When tetragonal MnRu6Al [No. 123] is calculated with DFT-PBEsol, the unit cell volume (Z = 1) is 105.0 Å³. When monoclinic P15S2 [No. 7] is calculated with r2SCAN+rVV10, the unit cell volume (Z = 4) is 1441 Å³. When tetragonal ReGaSi [No. 129] is calculated with DFT (r2SCAN), the unit cell volume is 81.60 Å³, the number of formula units Z is 2 and the volume per atom is 13.60 Å³. We ran hybrid DFT (HSE06) on rhombohedral YNi4SnAl2 [No. 166] and found that its unit cell volume (hexagonal axes) is 369.3 Å³, its number of atoms in the cell is 24 and its volume per atom is 15.39 Å³. We ran EAM (force field) on tetragonal WAu7 [No. 139] (remark: doubtful: it relaxed to a cell whose proportions differ from the given one's by over 8%) and found that its unit cell volume is 275.4 Å³, its number of formula units Z is 2 and its volume per atom is 17.22 Å³. We ran r2SCAN+rVV10 on orthorhombic Zn3BeS4 [No. 31] and found that its unit cell volume is 287.5 Å³ and its number of formula units Z is 2. When monoclinic Ge3Si7 [No. 8] is calculated with GFN1-xTB (tight binding), the unit cell volume is 452.5 Å³ and the number of formula units Z is 2. When rhombohedral BiRuO3 [No. 161] is calculated with PET-OMat-S (machine-learned potential), the unit cell volume (hexagonal axes) is 371.0 Å³, the number of formula units Z is 6 and the volume per atom is 12.37 Å³.